| Formula | Space group | Case | Functional | Result |
|---|---|---|---|---|
| ilmenite-type MnNiO3 | R-3, No. 148 | (0001) in-plane biaxial strain of -1% | DFT (r2SCAN) | min. optical phonon freq. at Γ (imag. as negative) 198.8 cm-1 |
| BaScPd2Sb2 | P-3m1 | - | MS-PBEl | density of states within about 0.2 eV of the Fermi energy 0.376 states/eV per atom |
| SrLaCrSnO6 | Pc | - | r²SCAN+U | formation energy relative to the convex hull 30 meV atom⁻¹; ρ_calc 6.51 g/cm3; formation energy E_f calculated with spin–orbit coupling (SOC) -2.853 eV/atom |
| Sc2Zn2Al | Immm | - | DFT (r2SCAN) | volume-specific absorption cross-section σ_abs/V of a small sphere in H₂O (400–700 nm) 25 μm²/μm³; volume-specific absorption cross-section σ_abs/V of a small sphere in H₂O (700–1350 nm) 5.8 μm²/μm³ |
| Ca5Ir3O12 | P-62m, No. 189 | - | DFT (r2SCAN) | unscreened plasma frequency 0.97 eV; √⟨v_F²⟩ 1.84 ×10⁵ m/s; product of resistivity and mean free path 97.7 ×10⁻¹⁶ Ω m²; minimum plasma frequency 0.05 eV; maximum plasma frequency 1.68 eV; product of bulk resistivity and mean free path (ρ0λ) along the optimal axis 32.7 ×10⁻¹⁶ Ω m² |
| GdTbCu2O2Te2 | P4mm, No. 99 | - | DFT (r2SCAN) | CBM effective mass 2.40 mₑ |
| YMn4Al8 | I4/mmm, No. 139 | - | DFT (r2SCAN) | 4d-projected local density of states at the Fermi level per eV per yttrium atom 0.29; 3d-projected local density of states at the Fermi level per eV per manganese atom 0.51; 3p-projected local density of states at the Fermi level per eV per aluminum atom 0.12 |
| Y8C3O | R-3m | - | r²SCAN+rVV10 | main component Vzz of the EFG tensor at C 0.65 ×10²¹ V/m²; EFG asymmetry parameter η at the C site 0.84; main component Vzz of the EFG tensor at O 0.51 ×10²¹ V/m²; EFG asymmetry parameter η at the O site 0.00; magnitude of e²qQ/h at the O site 0.316 MHz; max. NQR freq. (O) 0.095 MHz |